First-principles data

At the r2SCAN level, Y$_{2}$ZnGa (No. 123) shows a Re(ε) at 633 nm of 2.7 and an imaginary part of the dielectric constant at a wavelength of 633 nm of 26.
According to r2SCAN, the (C$_{\mathrm{O}}$ + H$_{\mathrm{i}}$) complex in baddeleyite-type HfO$_{2}$ (remark: C_O–H_i(+5) may not be converged) has an association energy (positive = bound) for (C$_{\mathrm{O}}$–H$_{\mathrm{i}}$)[5+] formed from C$_{\mathrm{O}}$[4+] + H$_{\mathrm{i}}$[+] of -0.52 eV.
According to r2SCAN, Nb$_{2}$CrMn (No. 123) has a plasma frequency of 5.68 eV, a Fermi-surface rms average of v$_{F}$ of 6.22 ×10⁵ m/s, a ρ·λ of 10.0 ×10⁻¹⁶ Ω m², an ω$_{p}$,min of 5.46 eV, a largest intraband plasma frequency of 5.78 eV and a best-axis ρλ of 9.61 ×10⁻¹⁶ Ω m².
At the r2SCAN level, Sr3Au2Si4 (C2/m) shows a total DOS at the Fermi energy calculated with SOC of 0.40 per eV per atom.
According to HSE06, Cs$_{4}$NpO$_{5}$ (No. 87) has a calculated smallest valence-to-conduction band separation at the same k-point of 3.73 eV.
At the r2SCAN level, a V$_{\mathrm{Si}}$[0] center (site 2 of 2) in SiO$_{2}$ (No. 51) (36-atom simulation cell) shows a net μ$_{spin}$ per cell of 4 Bohr magnetons and a largest local magnetic moment (spin contribution) of 0.779 Bohr magnetons.
At the HSE06 level, CsZn2SbBr8 (R-3) shows a calculated smallest valence-to-conduction band separation at the same k-point of 3.64 eV, a calculated electronic band gap E$_{g}$ with SOC included of 3.29 eV and a calculated direct gap E$_{g}$,dir with spin-orbit coupling included of 3.31 eV.
At the r2SCAN+U+rVV10 level, Tl$_{2}$CrCl$_{3}$F (No. 65) shows an E_above_hull of 0.0 meV/atom, a ρ$_{calc}$ of 6.05 g/cm3 and a ΔE$_{f}$ with SOC of -1.503 eV/atom.
According to r2SCAN, Cr3Ir5 (Amm2) has a total DOS at the Fermi energy calculated with SOC of 0.65 per eV per atom and a cohesive energy with SOC of 5.54 eV/atom.
At the r2SCAN level, Ni7Pt (Fm-3m) shows a magnetic moment at the Pt site of 0.30 Bohr magnetons.
According to MACE-MPA-0 (machine-learned potential), Ag$_{2}$HgSnS$_{2}$TeSe (No. 1) has a V/N of 29 A^3/atom.
According to r2SCAN, Ba$_{3}$Si$_{6}$O$_{9}$N$_{4}$ (No. 143) has an average Bader charge of Ba of 1.65 e, an average Bader charge of Si of 3.26 e, an average Bader charge of O of -1.65 e and an average Bader charge of N of -2.42 e.